Calculations on HoAu4 in I4/m with GGA-PBE yield a unit cell volume (Z = 2) of 193.6 Å³.
Calculations on MgScS2 in R-3m with SCAN yield a unit cell volume (hexagonal axes) of 211.9 Å³, a number of atoms in the cell of 12 and a volume per atom of 17.65 Å³.
With r²SCAN+rVV10, we obtain for Ge7Si in P-43m a cell volume of 177.7 Å³ and a number of formula units Z of 1.
Calculations on Fe2CoZnC in C2/m with r²SCAN yield a unit cell volume (10 atoms) of 110.1 Å³ and a volume per atom of 11.01 Å³.
With HSE, we obtain for CdZn3STe3 in Cm a unit-cell volume (16 atoms) of 448.8 Å³.
With r²SCAN+SOC, we obtain for Ga3SbN3As in P3m1 a volume of the conventional unit cell of 118.4 Å³ and a number of formula units Z of 1.
With r²SCAN, we obtain for MnAs2 in Pa-3 a conventional cell volume of 222.8 Å³, a number of atoms in the cell of 12 and a volume per atom of 18.57 Å³.
Calculations on C4H4Br2 in P-1 with HSE06+D3 yield a volume of the unit cell (20 atoms) of 305.4 Å³ and a volume per atom of 15.27 Å³.
With HSE, we obtain for CaRu2GeAs in I4mm a cell volume V (Z = 2) of 178.1 Å³.
Calculations on silica in I4_1/amd with SevenNet-l3i5 (machine-learned potential) yield a unit cell volume (12 atoms) of 105.9 Å³ and a volume per atom of 8.825 Å³.
With r²SCAN+U, we obtain for sodium chromate in Cmcm a unit-cell volume of 378.6 Å³, a number of formula units Z of 4 and a volume per atom of 13.52 Å³.
Calculations on Na2Ca5O5 in I4/mmm with r²SCAN yield a cell volume of 406.6 Å³ and a number of atoms in the cell of 24.
With GGA-PBE, we obtain for PdSeS in Pca21 (remark: doubtful: it relaxed to a cell whose proportions differ from the given one's by over 8%) a unit-cell volume (Z = 4) of 280.8 Å³.
Calculations on Ti4Cr4CN7 in Amm2 with GGA-PBEsol yield a cell volume of 287.8 Å³, a number of atoms in the cell of 32 and a volume per atom of 8.994 Å³.
With GGA-PBEsol, we obtain for Heusler MgPd2Sb a cell volume V (16 atoms) of 268.7 Å³ and a volume per atom of 16.79 Å³.
With HSE, we obtain for sodium gallate in R-3m a volume of the unit cell (hexagonal axes, Z = 3) of 147.2 Å³.
With r²SCAN, we obtain for Ga2AlP3 in P3m1 a cell volume V (Z = 1) of 123.4 Å³.
Calculations on Li2Mn2GeO5 in Cmc2_1 with r²SCAN+U yield a unit cell volume (40 atoms) of 463.2 Å³.
Calculations on AlCl3 in C2/m with PET-OMat-S+D3(BJ) (machine-learned potential) yield a cell volume V of 356.3 Å³ and a number of formula units Z of 4.
Calculations on BiInO2 in R-3m with r²SCAN+rVV10 yield a volume of the conventional unit cell (hexagonal axes, Z = 3) of 199.8 Å³.
With r²SCAN+D3(BJ), we obtain for NbSe2Cl2 in P-1 a unit cell volume of 236.2 Å³, a number of formula units Z of 2 and a volume per atom of 23.62 Å³.
With GGA-PBE, we obtain for GeTa2C2Sn in P3m1 a unit cell volume of 104.5 Å³ and a number of formula units Z of 1.
With r²SCAN, we obtain for UCo2Ni2In in C222_1 a cell volume V of 330.5 Å³ and a number of atoms in the cell of 24.
Calculations on Ba2CdTe3 in Pnma with MACE-MPA-0 (machine-learned potential) yield a volume of the conventional unit cell of 932.1 Å³ and a number of atoms in the cell of 24.
With r²SCAN, we obtain for MgOsH8 in I-42m a cell volume of 170.4 Å³, a number of atoms in the cell of 20 and a volume per atom of 8.520 Å³.
Calculations on Te2SeO7 in Pmn2_1 with HSE06+D3 yield a unit cell volume of 300.0 Å³ and a number of formula units Z of 2.
Calculations on Na2Fe3O5 in P1 with r²SCAN+U yield a volume of the unit cell of 208.8 Å³ and a number of atoms in the cell of 20.
Calculations on calcite-type scandium borate in R-3c with PET-MAD-S 1.6 (machine-learned potential) yield a volume of the unit cell (hexagonal axes) of 300.7 Å³ and a number of formula units Z of 6.
With GGA-PBE, we obtain for HfNbC2 in R-3m a cell volume V (hexagonal axes, 12 atoms) of 140.8 Å³ and a volume per atom of 11.73 Å³.
With r²SCAN+rVV10, we obtain for Th3GeSe2 in Immm a volume of the conventional unit cell (Z = 2) of 320.8 Å³ and a volume per atom of 26.73 Å³.
With r²SCAN, we obtain for NiMnO(SO4) in C2/m a cell volume V of 410.9 Å³ and a number of atoms in the cell of 32.
Calculations on strontium trisulfide in P-42_1m with GGA-PBEsol yield a unit cell volume (8 atoms) of 170.3 Å³ and a volume per atom of 21.29 Å³.